According to PET-OMat-S (machine-learned potential), Al3 Fe1 Sn2 Y3 (#189) has a volume of the conventional unit cell (Z = 1) of 195.8 Å³.
At the MS0 level, Ba1 Lu2 O4 (#227) shows a volume of the conventional unit cell (Z = 8) of 937.1 Å³ and a volume per atom of 16.73 Å³.
According to PET-OMat-S (machine-learned potential), Cu3 Nb1 Ta1 W1 (#6) has a volume of the conventional unit cell (6 atoms) of 88.31 Å³ and a volume per atom of 14.72 Å³.
According to r2SCAN+rVV10, K1 Np2 Se6 (#71) has a volume of the conventional unit cell (Z = 2) of 501.7 Å³.